Computed values

Compound & Space group & Theory & Isochoric heat capacity C_V at T = 50 K [J/(mol K)] & Isochoric heat capacity C_V at T = 100 K [J/(mol K)] & Isochoric heat capacity C_V at T = 200 K [J/(mol K)] & Isochoric heat capacity C_V at T = 298 K [J/(mol K)] & Isochoric heat capacity C_V at T = 600 K [J/(mol K)] & Isochoric heat capacity C_V at T = 1000 K [J/(mol K)] \\
\hline
monoclinic K3BaCu7S6 & C2/m & r2SCAN meta-GGA & 148 & 280 & 372 & 398 & 416 & 422 \\
KCdAu3(CN)6 & P312 & r2SCAN meta-GGA & 119 & 196 & 286 & 326 & 367 & 393 \\
trigonal Nb3ICl7 & P3m1 & r2SCAN+rVV10 & 58 & 147 & 227 & 251 & 268 & 272 \\
C14H12Co3N2O12 & P-1 & r2SCAN+rVV10 & 69 & 198 & 374 & 499 & 744 & 886 \\
monoclinic NdTm3S6 & P2_1/m & r2SCAN meta-GGA & 65 & 143 & 211 & 231 & 244 & 248 \\
orthorhombic Sr2Sb2O5 & Pnma & r2SCAN meta-GGA & 48.6 & 104.4 & 161.1 & 187.2 & 213.3 & 220.5 \\
Cd4Be3Si3O12Te & P-43n & r2SCAN meta-GGA & 80 & 172 & 299 & 384 & 504 & 545 \\
triclinic CrTiO3 & P1 & r2SCAN+U & 5.0 & 25.0 & 67.5 & 91.5 & 115.0 & 121.0 \\